orthorhombic Pd3Ta (Fmmm); PET-OMat-S (machine-learned potential); cell volume: 249.2 Å³; number of formula units Z: 4; volume per atom: 15.58 Å³
Ba2MnAs2O9 (P21/m); PBE+U; unit cell volume (28 atoms): 436.5 Å³
Hg3TeI4 (Cc); r²SCAN+rVV10; volume of the conventional unit cell (Z = 4): 1253 Å³
trigonal Co2P2Zr (P-3m1); HSE06 hybrid DFT; cell volume V: 68.10 Å³; number of formula units Z: 1
beta-AuTi3; EAM (force field); cell volume V (8 atoms): 147.2 Å³
VZn7 (Fm-3m); r2SCAN meta-GGA; cell volume V (32 atoms): 445.9 Å³
Nb4NiRu (P2/m); DFT (PBEsol) (remark: doubtful: it relaxed to a cell whose proportions differ from the given one's by over 8%); cell volume (Z = 1): 95.32 Å³
A15 IrMo3; DFT (PBE); conventional cell volume: 124.4 Å³; number of formula units Z: 2
eulytine (Bi4O12Si3); r2SCAN meta-GGA; conventional cell volume (76 atoms): 1096 Å³; volume per atom: 14.42 Å³
orthorhombic Co5NiPt2 (Immm); EAM (force field); cell volume (Z = 2): 189.1 Å³
tetragonal S3SeZn4 (I4/mmm); r²SCAN+SOC; volume of the conventional unit cell: 269.8 Å³; number of atoms in the cell: 16; volume per atom: 16.87 Å³
tetragonal BaIn3Mg (I-4m2); DFT (PBEsol); unit-cell volume (Z = 2): 283.3 Å³; volume per atom: 28.33 Å³
tetragonal Nb3W4 (I4/mmm); optB88-vdW; cell volume V (Z = 2): 235.7 Å³
trigonal Be2Te3Zn (P3m1); r²SCAN+rVV10; volume of the conventional unit cell: 145.8 Å³; number of atoms in the cell: 6
HfTaN2 (R-3m); r2SCAN meta-GGA; conventional cell volume (hexagonal axes): 132.8 Å³; number of formula units Z: 3
rhombohedral CrFrSe2 (R-3m); MS2; cell volume (hexagonal axes, 12 atoms): 318.6 Å³
orthorhombic AsGa4NP2 (Pmm2); r2SCAN meta-GGA; unit cell volume: 145.9 Å³; number of atoms in the cell: 8
tetragonal GeNb9Ni4 (I4/mcm); r2SCAN meta-GGA; unit cell volume (Z = 4): 869.7 Å³; volume per atom: 15.53 Å³
cubic Ca4N4Si (P-43m); DFT (PBEsol); unit cell volume (Z = 1): 125.7 Å³
Mg2CdZnTe4 (Cm); vdW-DF-cx; unit cell volume (16 atoms): 533.5 Å³; volume per atom: 33.35 Å³
tetragonal CoNi2Ta (I-4m2); r2SCAN meta-GGA; unit cell volume: 95.55 Å³; number of formula units Z: 2
LiFe2WO6 (Fdd2); r²SCAN+U; conventional cell volume: 864.0 Å³; number of formula units Z: 8
trigonal Li2Se2Ti (P-3m1); r2SCAN meta-GGA; volume of the unit cell: 91.80 Å³; number of formula units Z: 1; volume per atom: 18.36 Å³
tetragonal Ag2CdSe4Si (I-42m); DFT (PBEsol); cell volume (Z = 2): 399.3 Å³
tetragonal In4Sb2SeSn (I-42m); r2SCAN meta-GGA; cell volume V (16 atoms): 547.7 Å³
trigonal Cs2H6Ni (P-3m1); r²SCAN+rVV10; unit-cell volume: 147.0 Å³; number of formula units Z: 1; volume per atom: 16.33 Å³
trigonal As3GaIn2 (P3m1); SevenNet-l3i5 (machine-learned potential); volume of the unit cell: 166.3 Å³; number of atoms in the cell: 6; volume per atom: 27.72 Å³
hexagonal GePd2 (P-62m); DFT (PBEsol); unit cell volume (9 atoms): 132.3 Å³
tetragonal CuMgRhZr (P-42m); DFT (PBEsol); cell volume: 257.3 Å³; number of atoms in the cell: 16
tetragonal AuCuHgS4Si (I-4); HSE06 hybrid DFT; unit cell volume: 331.4 Å³; number of formula units Z: 2
orthorhombic NaTaO3 (Pnma); PET-MAD-S 1.6 (machine-learned potential); conventional cell volume (20 atoms): 234.0 Å³
tetragonal BiGaSn2 (I-42d); r²SCAN+rVV10; unit cell volume (16 atoms): 532.3 Å³